At the DFT (r2SCAN) level, Ni17S18 [R-3m] shows a unit cell volume (hexagonal axes) of 1489 Å³ and a number of formula units Z of 3.
According to MS1, A15 Nb3Rh has a unit cell volume of 135.1 Å³, a number of formula units Z of 2 and a volume per atom of 16.88 Å³.
At the DFT (r2SCAN) level, Cs2S5O16 [P21] shows a unit cell volume (46 atoms) of 765.4 Å³.
According to SevenNet-l3i5 (machine-learned potential), Ag2CdSiSe3Te [Cm] has a unit cell volume of 447.4 Å³, a number of atoms in the cell of 16 and a volume per atom of 27.96 Å³.
According to DFT (r2SCAN), Pd2Tl [Pnma] has a unit cell volume of 208.8 Å³ and a number of atoms in the cell of 12.
At the DFT (PBEsol) level, CuGe2P3 [Imm2] shows a unit cell volume (12 atoms) of 228.0 Å³ and a volume per atom of 19.00 Å³.
At the DFT (PBEsol) level, NaPt8 [P-3m1] shows a unit cell volume of 541.1 Å³ and a number of formula units Z of 4.
According to MACE-MPA-0 (machine-learned potential), TaNb3O8 [Immm] has a unit cell volume (24 atoms) of 292.5 Å³.